DFT results

formula  space group  system  method  remark  result
CoBe₄Si  F4̄3m, #216  spin-orbit: if heavy  r²SCAN with the coupling to phonons  -  γ (r2SCAN, with SOC correction if any) 4.95 mJ/(mol K²)
Na2PdH6  Fm-3m  +2% uniaxial strain along [001]  r2SCAN meta-GGA  -  calculated band gap E_g 3.18 eV
BaCaCdBi2  Cmc21  -  r²SCAN+rVV10 shifted to the HSE06 gap  -  n(0) 3.63; optical permittivity ε_opt 13.2; optical constant n at 589 nm 4.83; birefringence in the long-wavelength limit 0.088; Δn at 589 nm 0.139; threshold energy for direct absorption of 1 per micrometer 0.72 eV
La₃YO₆  R3̄, #148  -  r2SCAN meta-GGA  -  isochoric specific heat capacity (298 K) 0.354 J/(g K)
Sr3Ga2Al  P21/c  -  r2SCAN meta-GGA  -  worst-axis ρ_0λ 61.8 ×10⁻¹⁶ Ω m²
Sc₂PdSi  Amm2, #38  -  r2SCAN meta-GGA  -  average Bader charge of Sc 1.58 e; average Bader charge of Pd -1.69 e; average Bader charge of Si -1.46 e
Y₃Co₂In  P4/mmm, #123  -  r²SCAN + SOC  -  spin-only magnetisation 0.12 T
SiO2  -  Br migration by the interstitial mechanism, α-quartz, charge +1  HSE06 hybrid DFT  this method missed its lab check  barrier height for migration in the [0 0 1] direction 0.47 eV